- Ag2GeO3 [P212121], element: Ag, temperature: 500, vacancies: 0: PET-MAD corrected by r2SCAN, by classical dynamics (remark: an upper limit) log Dtr (or upper bound) for Ag in the ideal lattice from DFT-corrected MLIP MD at T = 500 K -8.14 cm²/s, log₁₀ Ag-ion conductivity (or upper bound) of the defect-free crystal at 500 K from MD with a DFT-corrected potential -3.21 S/cm